We ran r2SCAN on LaFe2Si (P63/mmc) and found that its volume of the conventional unit cell is 150.5 Å³, its number of atoms in the cell is 8 and its volume per atom is 18.81 Å³.
We ran r²SCAN+rVV10 on SrCaNi (P21/m) and found that its cell volume is 191.9 Å³ and its number of atoms in the cell is 6.
We ran MACE-MPA-0 (machine-learned potential) on LuYAl2O6 (R32) and found that its conventional cell volume (hexagonal axes, Z = 3) is 305.5 Å³.
When Mg4IBr7 (Cm) is calculated with AM05, the unit cell volume is 673.5 Å³ and the number of formula units Z is 2.
We ran PET-OMAD-S (machine-learned potential) on NaCl-type zirconium monophosphide and found that its cell volume V (Z = 4) is 143.3 Å³ and its volume per atom is 17.92 Å³.
We ran r2SCAN on Zr2MoAu (P4/mmm) and found that its conventional cell volume (4 atoms) is 76.76 Å³.
When CdSbP (P41) is calculated with HSE06, the unit-cell volume (24 atoms) is 703.2 Å³ and the volume per atom is 29.30 Å³.
We ran r2SCAN on Fe5Co3Ni2 (Cmmm) and found that its unit-cell volume is 229.1 Å³ and its number of formula units Z is 2.
When Cs3RbK2Cl6 (C2/m) is calculated with r²SCAN+rVV10, the volume of the conventional unit cell (24 atoms) is 872.4 Å³ and the volume per atom is 36.35 Å³.
When Ti4Al2CN (P-3m1) is calculated with PBEsol, the unit cell volume is 106.0 Å³, the number of atoms in the cell is 8 and the volume per atom is 13.25 Å³.
We ran PBEsol on In6CN2 (P-1) and found that its volume of the unit cell (Z = 1) is 153.4 Å³.
When rock-salt SnSe (Fm-3m) is calculated with rev-vdW-DF2 (remark: doubtful), the unit cell volume is 218.4 Å³, the number of formula units Z is 4 and the volume per atom is 27.30 Å³.
We ran PBE on Ge4S3Se5 (C2) and found that its volume of the unit cell is 670.1 Å³ and its number of atoms in the cell is 24.
We ran rSCAN on Ta3Sb (Pm-3m) and found that its unit cell volume (4 atoms) is 73.89 Å³.
We ran PET-OMat-S (machine-learned potential) on Ba2MgCdAu4Zn4 (C2/m) and found that its unit cell volume (24 atoms) is 561.3 Å³.
We ran SevenNet-l3i5 (machine-learned potential) on rhombohedral molybdenum diboride and found that its unit cell volume (hexagonal axes, Z = 6) is 166.4 Å³.